Compound, Symmetry, Functional, Cell volume [Å³], Number of formula units Z, Volume per atom [Å³]
MoWN2Br2, No. 187, vdW-DF-cx, 87.24, 1, 14.54